Simulation summary

When RbBrF<sub>2</sub> in R-3m is calculated with AM05, the mean electron mass is 1.14 electron masses.
We ran DFT-r2SCAN on SrIrSi<sub>3</sub> in I4mm and found that its unscreened plasma energy of free electrons is 4.33 eV, its least unscreened plasma energy over polarisations is 4.08 eV, its lowest plasmon is 16.39 eV, its plasmonic quality −ε1/ε2 at 633 nm is 0.67, its sunlight absorbed by an opaque piece is 39 % and its daylight through a 10 nm film is 32 %.
When NbTeI in P31m is calculated with r²SCAN+rVV10, the volume is 29.3 Å³ per atom.
When an ultrathin sheet of CuAlTe<sub>2</sub> (copper aluminium ditelluride) is calculated with DFT-HSE06, the ionization potential is 5.14 eV.
When SrIrTeO<sub>6</sub> in P312 is calculated with r²SCAN and HSE06, the static permittivity is 9.4.
When the (120) surface of CuSeO<sub>4</sub> (cupric selenate) in P2<sub>1</sub>/m (O-terminated, with O beneath, from the bulk band edges) is calculated with DFT-r2SCAN, the surface electron affinity is 6.53 eV.
We ran r²SCAN+rVV10 with HSE06 band edges on a film of tetragonal CuGaS<sub>2</sub>(101) on cubic Na<sub>2</sub>Se(111) and found that its valence offset (film less substrate) is 0.320 eV and its conduction offset (film less substrate) is -0.443 eV.
When BaSrNb<sub>2</sub>O<sub>6</sub> in Fm-3m (under 2.5 GPa) is calculated with DFT-HSE06, the lowest optical phonon at the zone centre (negative if imaginary) is 96.06 cm⁻¹.
We ran DFT-r2SCAN on Ce<sub>2</sub>NiIr in P2<sub>1</sub>/m and found that its sizes of spin moments (with spin-orbit coupling, Ce) is 0.23 μB and its net spin moment (with spin-orbit coupling) is 0.48 μB per formula unit.
When CuAu<sub>2</sub>Te<sub>4</sub> in C2/m is calculated with DFT-r2SCAN, the reflectance (450 nm) is 52 %, the reflectance (550 nm) is 63 %, the reflectance (633 nm) is 80 % and the reflectance (650 nm) is 82 %.
When the (100) surface of YWN3 in Ama2 (ending in YWN3 over YWN3) is calculated with DFT-r2SCAN, the surface energy is 1.51 J/m².
When AgCuBr<sub>6</sub> in R-3 is calculated with DFT-r2SCAN, the density is 5.011 g/cm³, the mean distance to the nearest neighbour is 2.510 Å, the lattice constant a is 6.653 Å, the lattice constant c is 16.88 Å and the mean distance from the Br site to its 2 nearest neighbours is 2.567 Å.
When K<sub>3</sub>WF<sub>7</sub> in Cm is calculated with DFT-HSE06, the theoretical band gap is 3.82 eV.
We ran r²SCAN+rVV10 with HSE06 band edges on P on S's site in orthorhombic GeS in Pnma (in the growth that favours it most) and found that its formation energy with Fermi level in mid gap is 0.53 eV.
We ran HSE06+D3(BJ) on SO<sub>3</sub> (sulfur(VI) oxide) in P2<sub>1</sub>/c ((010)-plane biaxial strain: +3%, cell clamped out of plane) and found that its lowest optical phonon at the zone centre (negative if imaginary) is 33.39 cm⁻¹.
When Ba2TiPdO6 in Fm-3m is calculated with r²SCAN+rVV10, the theoretical band gap is 0.82 eV.